Calculated properties

## PbPtSeTe in P4/mmm
optB88-vdW results
unit cell volume: 104.4 Å³
number of atoms in the cell: 4

## AlRh in Cmme
PET-OMAD-S (machine-learned potential) results
unit cell volume (Z = 8): 218.3 Å³

## Li2MnCl4 in Cmmm
DFT (PBEsol) results
unit cell volume (Z = 2): 267.8 Å³

## Ge2BiSb3Te8 in Pm
MACE-MPA-0 (machine-learned potential) results
unit cell volume: 432.3 Å³
number of formula units Z: 1
volume per atom: 30.88 Å³

## L12 Rh3Zr
r2SCANh results
unit cell volume (Z = 1): 60.04 Å³

## Pb2ZrTiO6 in Pmm2
DFT (PBE) results
unit cell volume (10 atoms): 143.4 Å³

## FeMnF6 in C2/c
HSE06 hybrid DFT results
unit cell volume (Z = 8): 875.5 Å³
volume per atom: 13.68 Å³

## WSrO4 in P2/c
DFT (PBEsol) results
unit cell volume: 166.1 Å³
number of atoms in the cell: 12
volume per atom: 13.84 Å³

## Ag2CaSr5 in Immm
r2SCAN meta-GGA results
unit cell volume: 691.8 Å³
number of formula units Z: 2

## DyV8As5 in Pmmn
DFT (PBE) results
unit cell volume (28 atoms): 437.1 Å³

## BeAcSi in P6_3/mmc
r2SCAN meta-GGA results
unit cell volume: 134.5 Å³
number of atoms in the cell: 6

## W2Ta in P-3m1
EAM (force field) results
unit cell volume (3 atoms): 49.42 Å³

## Pt12Sn3Pb in Im-3m
DFT (PBEsol) results
unit cell volume (32 atoms): 520.6 Å³
volume per atom: 16.27 Å³

## Mg4S2SeTe in P-4m2
DFT (PBEsol) results
unit cell volume: 206.6 Å³
number of formula units Z: 1
volume per atom: 25.82 Å³

## ZnAg in P4/mmm
DFT-LDA results
unit cell volume (Z = 1): 29.11 Å³

## Nb2HfN3 in C2/m
r2SCAN meta-GGA results
unit cell volume (24 atoms): 265.7 Å³